Calculated properties

TaBiF8 (P2_1/m, No. 11) | r²SCAN+rVV10 | energy above the ground-state hull 10 meV per atom | atomization energy per atom 4.95 eV/atom | crystal density 6.18 g/cc | formation energy per atom including spin-orbit coupling -3.090 eV/atom
BaSrNp2O6 (Cmmm) | r²SCAN+U | energy above the ground-state hull 52 meV per atom | crystal density 7.90 g/cc
PuPtCd2O6 (C2/m, No. 12) | r2SCAN | energy above the ground-state hull 134 meV per atom | atomization energy per atom 4.49 eV/atom | crystal density 9.22 g/cc | formation energy per atom including spin-orbit coupling -1.723 eV/atom
C3H6ClN3 (P2_1/c, No. 14) | r²SCAN+rVV10 | energy above the ground-state hull 250 meV per atom | atomization energy per atom 4.23 eV/atom | crystal density 1.50 g/cc
ZnFe3P4O14 (P2_1/c, No. 14) | r²SCAN+U | energy above the ground-state hull 50 meV per atom | crystal density 4.05 g/cc
NdFrSe2 (R-3m, No. 166) | r²SCAN+rVV10 (remark: 4f levels left out) | energy above the ground-state hull 0.0 meV per atom | crystal density 6.23 g/cc | formation energy per atom including spin-orbit coupling -1.982 eV/atom
VMnLi2F6 (R3, No. 146) | r²SCAN+U | energy above the ground-state hull 23 meV per atom | crystal density 3.53 g/cc
C14H15F6IrO (P-1, No. 2) | r²SCAN+rVV10 | energy above the ground-state hull 237 meV per atom | atomization energy per atom 4.75 eV/atom | crystal density 2.33 g/cc | formation energy per atom including spin-orbit coupling -0.463 eV/atom
C18H15FN2O2 (P-1, No. 2) | r²SCAN+rVV10 | energy above the ground-state hull 245 meV per atom | atomization energy per atom 5.15 eV/atom | crystal density 1.44 g/cc
Al2In3F9 (R-3c, No. 167) | r2SCAN | energy above the ground-state hull 95 meV per atom | atomization energy per atom 4.51 eV/atom | crystal density 4.26 g/cc
VThO4Br (C2/m, No. 12) | r2SCAN | energy above the ground-state hull 0.0 meV per atom | atomization energy per atom 6.36 eV/atom | crystal density 5.66 g/cc | formation energy per atom including spin-orbit coupling -3.029 eV/atom
Cu2SrS2 (I4_1/amd, No. 141) | r2SCAN | energy above the ground-state hull 42 meV per atom | atomization energy per atom 4.18 eV/atom | crystal density 4.19 g/cc
AlY3Se6 (Cmc2_1, No. 36) | r²SCAN+rVV10 | energy above the ground-state hull 2 meV per atom | atomization energy per atom 5.19 eV/atom | crystal density 4.95 g/cc
Y2O2(CN2) (P63/mmc) | r2SCAN | energy above the ground-state hull 0.0 meV per atom | atomization energy per atom 6.84 eV/atom | crystal density 4.26 g/cc
RbSrPuBr6 (P-31c) | r²SCAN+rVV10 | energy above the ground-state hull 55 meV per atom | atomization energy per atom 3.79 eV/atom | crystal density 4.16 g/cc | formation energy per atom including spin-orbit coupling -2.069 eV/atom
BaTiF6 (R-3m) | r2SCAN | energy above the ground-state hull 0.0 meV per atom | atomization energy per atom 5.47 eV/atom | crystal density 4.34 g/cc
PaBa3Na2S6 (C2/m, No. 12) | r²SCAN+rVV10 | energy above the ground-state hull 50 meV per atom | atomization energy per atom 4.90 eV/atom | crystal density 4.37 g/cc | formation energy per atom including spin-orbit coupling -2.045 eV/atom
LaBi2O4Cl (P4/mmm) | r2SCAN | energy above the ground-state hull 0.0 meV per atom | atomization energy per atom 4.82 eV/atom | crystal density 7.62 g/cc | formation energy per atom including spin-orbit coupling -2.066 eV/atom
ULi2F6 (P-31m, No. 162) | r²SCAN+U | energy above the ground-state hull 21 meV per atom | crystal density 5.60 g/cc
RbC2N2I3 (Pmmn) | r²SCAN+rVV10 | energy above the ground-state hull 452 meV per atom | atomization energy per atom 3.79 eV/atom | crystal density 3.72 g/cc | formation energy per atom including spin-orbit coupling -0.005 eV/atom
PbLi2GeTe4 (Cm, No. 8) | r²SCAN+rVV10 | energy above the ground-state hull 36 meV per atom | atomization energy per atom 3.10 eV/atom | crystal density 5.55 g/cc | formation energy per atom including spin-orbit coupling -0.524 eV/atom
CdSrRb2I6 (R-3, No. 148) | r²SCAN+rVV10 | energy above the ground-state hull 53 meV per atom | atomization energy per atom 2.81 eV/atom | crystal density 4.28 g/cc | formation energy per atom including spin-orbit coupling -1.433 eV/atom
Cr2S2BrCl (Pmm2, No. 25) | r²SCAN+rVV10 | energy above the ground-state hull 2 meV per atom | atomization energy per atom 3.92 eV/atom | crystal density 3.72 g/cc
Rb2KMnH6 (Fm-3m) | r2SCAN | energy above the ground-state hull 10 meV per atom | atomization energy per atom 2.18 eV/atom | crystal density 2.88 g/cc
PbBaO2 (P2_1/c, No. 14) | r2SCAN | energy above the ground-state hull 33 meV per atom | atomization energy per atom 4.70 eV/atom | crystal density 7.73 g/cc | formation energy per atom including spin-orbit coupling -2.014 eV/atom
CrK3O3F3 (R3, No. 146) | r2SCAN | energy above the ground-state hull 71 meV per atom | atomization energy per atom 4.16 eV/atom | crystal density 2.86 g/cc
BaO (P63/mmc) | r²SCAN+rVV10 | energy above the ground-state hull 69 meV per atom | atomization energy per atom 5.30 eV/atom | crystal density 5.19 g/cc [measured: BaO (Fm-3m): cohesive energy = 983 kJ/mol (298.15 K, enthalpy of atomisation at 298 K); BaO (cubic, Fm-3m): density = 5.992 g/cm³ (single crystal, 298 K)]
C14H10N2O4PtS4 (P-1, No. 2) | r²SCAN+rVV10 | energy above the ground-state hull 223 meV per atom | atomization energy per atom 5.11 eV/atom | crystal density 2.51 g/cc | formation energy per atom including spin-orbit coupling -0.233 eV/atom
Ag2TlAsCl6 (R3, No. 146) | r²SCAN+rVV10 | energy above the ground-state hull 69 meV per atom | atomization energy per atom 2.77 eV/atom | crystal density 4.55 g/cc | formation energy per atom including spin-orbit coupling -0.789 eV/atom
La2BiH2I (P-3m1) | r2SCAN | energy above the ground-state hull 53 meV per atom | atomization energy per atom 3.80 eV/atom | crystal density 6.98 g/cc | formation energy per atom including spin-orbit coupling -1.113 eV/atom
SrAgCs2F6 (I4/mmm, No. 139) | r2SCAN | energy above the ground-state hull 57 meV per atom | atomization energy per atom 3.97 eV/atom | crystal density 4.89 g/cc
BaCd2Ti2O7 (Imm2) | r2SCAN | energy above the ground-state hull 64 meV per atom | atomization energy per atom 5.41 eV/atom | crystal density 5.53 g/cc